First-principles data

## HfSiO4 (#141), defect pair of a Si antisite on the Hf site and a Si antisite on the Hf site
PBE0 results
(+3/+2) triple donor level above the valence band: 0.79 eV
(+2/+1) double donor level above the valence band: 1.26 eV
(+1/0) donor level above the valence band: 1.40 eV
(0/-2) transition level above the valence band: 4.44 eV

## Mg3Pb4S7 (#166), +2.25% uniaxial strain along [0001], other dimensions held
r2SCAN+SOC results
average DOS within approximately ±0.4 eV of the Fermi level: 0.048 states/eV per atom